LaYbSn (#139)
functional: r²SCAN
states at the Fermi level per eV per atom of its element (La 5d): 0.49
states at the Fermi level per eV per atom of its element (La 4f): 0.031
states at the Fermi level per eV per atom of its element (Yb 5d): 0.090
states at the Fermi level per eV per atom of its element (Yb 4f): 0.34
states at the Fermi level per eV per atom of its element (Sn 5s): 0.002
states at the Fermi level per eV per atom of its element (Sn 5p): 0.13

Mg2CuSi (#38)
functional: r²SCAN
states at the Fermi level per eV per atom of its element (Cu 3d): 0.065
states at the Fermi level per eV per atom of its element (Si 3p): 0.51

Cr3Fe (#10)
functional: r²SCAN
states at the Fermi level per eV per atom of its element (Cr 3d): 0.047
states at the Fermi level per eV per atom of its element (Fe 3d): 0.24

La3ZnIn2 (#164)
functional: r²SCAN
states at the Fermi level per eV per atom of its element (La 5d): 1.24
states at the Fermi level per eV per atom of its element (La 4f): 0.099
states at the Fermi level per eV per atom of its element (Zn 3d): 0.011
states at the Fermi level per eV per atom of its element (In 5s): 0.041
states at the Fermi level per eV per atom of its element (In 5p): 0.37

Ba2Au2BiAs (#187)
functional: r2SCAN+rVV10
states at the Fermi level per eV per atom of its element (Ba 5d): 0.036
states at the Fermi level per eV per atom of its element (Au 5d): 0.020
states at the Fermi level per eV per atom of its element (Bi 6s): 0.00
states at the Fermi level per eV per atom of its element (Bi 6p): 0.11
states at the Fermi level per eV per atom of its element (As 4s): 0.014
states at the Fermi level per eV per atom of its element (As 4p): 0.051

BaPd2Ga2 (#15)
functional: r²SCAN
states at the Fermi level per eV per atom of its element (Ba 5d): 0.44
states at the Fermi level per eV per atom of its element (Pd 4d): 0.19
states at the Fermi level per eV per atom of its element (Ga 4s): 0.041
states at the Fermi level per eV per atom of its element (Ga 4p): 0.51

Sc4Rh12P (#229)
functional: r²SCAN
states at the Fermi level per eV per atom of its element (Sc 3d): 0.49
states at the Fermi level per eV per atom of its element (Rh 4d): 0.91
states at the Fermi level per eV per atom of its element (P 3p): 0.15

Ti2Ni2Zn (#71)
functional: r²SCAN
states at the Fermi level per eV per atom of its element (Ti 3d): 1.57
states at the Fermi level per eV per atom of its element (Ni 3d): 0.63
states at the Fermi level per eV per atom of its element (Zn 3d): 0.015

BaAgAu2Ga2 (P-3m1)
functional: r²SCAN
states at the Fermi level per eV per atom of its element (Ba 5d): 0.43
states at the Fermi level per eV per atom of its element (Ag 4d): 0.054
states at the Fermi level per eV per atom of its element (Au 5d): 0.094
states at the Fermi level per eV per atom of its element (Ga 4s): 0.067
states at the Fermi level per eV per atom of its element (Ga 4p): 0.59

La6P5F (#12)
functional: r2SCAN+rVV10
states at the Fermi level per eV per atom of its element (La 5d): 0.46
states at the Fermi level per eV per atom of its element (La 4f): 0.060
states at the Fermi level per eV per atom of its element (P 3p): 0.064
states at the Fermi level per eV per atom of its element (F 2p): 0.022

V3CoIr6 (P21/m)
functional: r²SCAN
states at the Fermi level per eV per atom of its element (V 3d): 0.67
states at the Fermi level per eV per atom of its element (Co 3d): 0.82
states at the Fermi level per eV per atom of its element (Ir 5d): 0.37

Zr9Mo4Ir (#194)
functional: r²SCAN
states at the Fermi level per eV per atom of its element (Zr 4d): 0.80
states at the Fermi level per eV per atom of its element (Mo 4d): 0.75
states at the Fermi level per eV per atom of its element (Ir 5d): 0.29

Ba5Au4In (#123)
functional: r²SCAN
states at the Fermi level per eV per atom of its element (Ba 5d): 0.91
states at the Fermi level per eV per atom of its element (Au 5d): 0.051
states at the Fermi level per eV per atom of its element (In 5s): 0.050
states at the Fermi level per eV per atom of its element (In 5p): 1.02

Mg7Ag (#139)
functional: r²SCAN
states at the Fermi level per eV per atom of its element (Ag 4d): 0.037

Pd5BiSe (#123)
functional: r²SCAN
states at the Fermi level per eV per atom of its element (Pd 4d): 0.47
states at the Fermi level per eV per atom of its element (Bi 6s): 0.075
states at the Fermi level per eV per atom of its element (Bi 6p): 0.62
states at the Fermi level per eV per atom of its element (Se 4p): 0.53

ordered LaPdSb0.5As0.5 (#187)
functional: r²SCAN
states at the Fermi level per eV per atom of its element (La 5d): 0.40
states at the Fermi level per eV per atom of its element (La 4f): 0.027
states at the Fermi level per eV per atom of its element (Pd 4d): 0.041
states at the Fermi level per eV per atom of its element (Sb 5s): 0.002
states at the Fermi level per eV per atom of its element (Sb 5p): 0.043
states at the Fermi level per eV per atom of its element (As 4s): 0.002

Y2ScZrO (#123)
functional: r²SCAN
states at the Fermi level per eV per atom of its element (Y 4d): 0.58
states at the Fermi level per eV per atom of its element (Sc 3d): 0.84
states at the Fermi level per eV per atom of its element (Zr 4d): 0.91
states at the Fermi level per eV per atom of its element (O 2p): 0.040

Zn2Cr2O7 (#15)
functional: r2SCAN+U
states at the Fermi level per eV per atom of its element (Zn 3d): 0.005
states at the Fermi level per eV per atom of its element (Cr 3d): 0.11
states at the Fermi level per eV per atom of its element (O 2p): 0.029

ErAl3 (#166)
functional: r²SCAN
states at the Fermi level per eV per atom of its element (Er 5d): 0.40
states at the Fermi level per eV per atom of its element (Al 3p): 0.18

Hf6CoBi2 (P-62m)
functional: r²SCAN
states at the Fermi level per eV per atom of its element (Hf 5d): 0.63
states at the Fermi level per eV per atom of its element (Co 3d): 0.73
states at the Fermi level per eV per atom of its element (Bi 6s): 0.004
states at the Fermi level per eV per atom of its element (Bi 6p): 0.043

BaPt2Bi2 (#11)
functional: r2SCAN+rVV10
states at the Fermi level per eV per atom of its element (Ba 5d): 0.44
states at the Fermi level per eV per atom of its element (Pt 5d): 0.35
states at the Fermi level per eV per atom of its element (Bi 6s): 0.045
states at the Fermi level per eV per atom of its element (Bi 6p): 0.51

Sr2PtCuN (#123)
functional: r²SCAN
states at the Fermi level per eV per atom of its element (Sr 4d): 0.14
states at the Fermi level per eV per atom of its element (Pt 5d): 0.012
states at the Fermi level per eV per atom of its element (Cu 3d): 0.20
states at the Fermi level per eV per atom of its element (N 2p): 0.37

Sc3Ni2IrSn3 (#189)
functional: r²SCAN
states at the Fermi level per eV per atom of its element (Sc 3d): 0.54
states at the Fermi level per eV per atom of its element (Ni 3d): 0.31
states at the Fermi level per eV per atom of its element (Ir 5d): 0.21
states at the Fermi level per eV per atom of its element (Sn 5s): 0.008
states at the Fermi level per eV per atom of its element (Sn 5p): 0.24

Y3Ag4 (I4/mmm)
functional: r²SCAN
states at the Fermi level per eV per atom of its element (Y 4d): 0.69
states at the Fermi level per eV per atom of its element (Ag 4d): 0.025